Calculated properties

* BaCaTe4 (space group P4/nbm): r2SCAN+rVV10 net magnetic moment μ 0.00 μB/atom
* tetragonal NaNb4SeTa12TeW5 (space group #129): DFT (r2SCAN) net magnetic moment μ 0.00 μB/atom
* quadruple perovskite Cu3Mn4O12Th: r2SCAN+U net magnetic moment μ 0.55 μB/atom [lab value: saturation moment per atom = 0.645 μB (distorted perovskite, NaMn7O12 type, 4.2 K, magnetisation isotherms)]
* orthorhombic B4Mn2Mo(100) surface (space group #71), d_slab = 4.5 Å: DFT-PBEsol net magnetic moment μ 0.63 μB/atom
* Hf7Te2S (space group R-3m): DFT (r2SCAN) net magnetic moment μ 0.00 μB/atom
* rhombohedral Mg2O4Si (space group #148): DFT (r2SCAN) net magnetic moment μ 0.00 μB/atom
* orthorhombic F5InNb (space group #74): DFT (r2SCAN) net magnetic moment μ 0.00 μB/atom
* CrWF6 (space group R-3): r2SCAN+U net magnetic moment μ 0.00 μB/atom
* RbAgPdSe2 (space group P21/m): r2SCAN+rVV10 net magnetic moment μ 0.00 μB/atom
* Fe3Se (space group Pmmn): DFT (r2SCAN) (remark: the magnetic order is undecided) net magnetic moment μ 2.02 μB/atom
* tetragonal Al2As4Zn3 (space group #111): r2SCAN+rVV10 net magnetic moment μ 0.00 μB/atom
* orthorhombic Cr5W3 (space group #38): DFT (r2SCAN) net magnetic moment μ 0.01 μB/atom
* Hf2TaC2N (space group Immm): DFT (r2SCAN) net magnetic moment μ 0.00 μB/atom
* tetragonal BaFMnP (space group #129): DFT (r2SCAN) net magnetic moment μ 0.00 μB/atom
* orthorhombic CuFeRh14 (space group #38): DFT (r2SCAN) net magnetic moment μ 0.00 μB/atom
* Mo4Ru (space group R-3m): DFT (r2SCAN) net magnetic moment μ 0.00 μB/atom
* monoclinic Sb7Te (space group #12): r2SCAN+rVV10 net magnetic moment μ 0.00 μB/atom
* tetragonal BCo2 (space group #140), (001) biaxial strain, ε∥ = +2.4%, ε⊥ = 0: DFT-PBEsol net magnetic moment μ 0.65 μB/atom [lab value: unstrained BCo2 (I4/mcm): saturation moment per atom = 0.507 μB (printed per 3d atom)]
* cubic FeRuScTi (space group #216), in the ScZrRuFe lattice: DFT (r2SCAN) (remark: doubtful) net magnetic moment μ 0.29 μB/atom
* orthorhombic Fe2Mn (space group #69): DFT (LDA) net magnetic moment μ 1.62 μB/atom
* monoclinic CsOH·3H2O (space group #14): r2SCAN+rVV10 net magnetic moment μ 0.00 μB/atom
* rhombohedral Co3Pu (space group #166), under biaxial strain of +1% in the (0001) plane: DFT (r2SCAN) net magnetic moment μ 1.96 μB/atom
* monoclinic FeMg3O4 (space group #12): r2SCAN+U net magnetic moment μ 0.00 μB/atom
* tetragonal As2BaMn2O (space group #123): DFT-PBEsol net magnetic moment μ 1.06 μB/atom